{"formula": "Ba5 F1 Mg2 Sb5", "sg": "No. 63", "xc": "r2SCAN+rVV10", "rate of change of the band gap with pressure [meV/GPa]": -26.5, "calculated band-gap deformation potential dE_g/d ln V [eV]": 0.97, "calculated dE_g^dir/d ln V [eV]": 0.84, "modulus of hydrostatic compression [GPa]": 36.5}
{"formula": "Ba6N2Te3", "sg": "R-3c", "xc": "r2SCAN and r2SCAN+rVV10", "ε(0)": 20.1}
{"formula": "Ag2 Cl8 Cr1 Tl1", "sg": "No. 10", "xc": "r2SCAN+U+rVV10", "total magnetic moment per atom [Bohr magnetons per atom]": 0.00}
{"formula": "Y3PdGa3", "sg": "C2/m", "xc": "r2SCAN", "electric field gradient Vzz at Pd [×10²¹ V/m²]": 6.45, "asymmetry parameter η of the Pd EFG tensor": 0.47, "size of the Pd NMR quadrupolar coupling CQ [MHz]": 103, "highest-frequency Pd NQR line [MHz]": 29.7}
{"formula": "LuCu4In", "sg": "F-43m", "xc": "r2SCAN", "signed spin polarisation of the current (majority +, minority −) [%]": 0.00, "smallest principal plasma frequency [eV]": 2.01, "plasma frequency maximized over polarization directions [eV]": 2.01, "ρλ product [10⁻¹⁶ Ω m²]": 70.8, "ρλ along the best axis [10⁻¹⁶ Ω m²]": 70.8, "resistivity–mean free path product along the least favorable axis [10⁻¹⁶ Ω m²]": 70.8}
{"formula": "cubic BAs", "case": "complex formed by a missing As atom and a Si-for-As substitution (V_As–Si_As)", "xc": "HSE06", "remark": "Si_As–v_As(-2) can rearrange into a lower defect; v_As(-1) can rearrange into a lower defect", "binding energy of the complex ((Si_As–V_As)′′ from Si_As′ + V_As′, energy cost of separating the pair) [eV]": -0.41}
{"formula": "C2 Cl1 Cs1 N2 Ni1", "sg": "No. 139", "case": "neutral missing Cs atom (V_Cs), supercell size: 28 atoms", "xc": "r2SCAN", "average outward displacement of the defect's nearest neighbors [Å]": -0.061, "greatest distance moved by any host atom [Å]": 0.240}
{"formula": "Ca1 Cd1 Se4 Sn2", "sg": "No. 10", "case": "La-for-Ca substitution (La_Ca), growth conditions giving the lowest defect formation energy", "xc": "r2SCAN+rVV10 with HSE06 band edges", "ΔHf (EF = E_VBM + Eg/2) [eV]": 0.10}
{"formula": "BaMgRu2Ge2", "sg": "P4mm", "xc": "r2SCAN", "ε1 at 633 nm": 7.8, "ε″(633 nm)": 13}
{"formula": "Cu2 Ge2 La3 Ni2 Si2", "sg": "No. 71", "xc": "r2SCAN", "electric field gradient Vzz at Ni [×10²¹ V/m²]": 4.36, "asymmetry parameter η of the Ni EFG tensor": 0.32, "size of the Ni NMR quadrupolar coupling CQ [MHz]": 17.1, "highest-frequency Ni NQR line [MHz]": 8.69, "electric field gradient Vzz at Cu [×10²¹ V/m²]": 0.40, "asymmetry parameter η of the Cu EFG tensor": 0.22}
{"formula": "low-temperature GeS2", "sg": "No. 43", "expt.": "GeS2 (phase not stated): cohesive energy = 3.63 eV per atom (heats of formation)", "xc": "r2SCAN", "cohesion energy [eV/atom]": 3.64}
{"formula": "HfS", "sg": "I41md", "xc": "LDA", "wavenumber of the lowest-lying optical phonon at the Brillouin zone centre (negative if imaginary) [1/cm]": 129.7}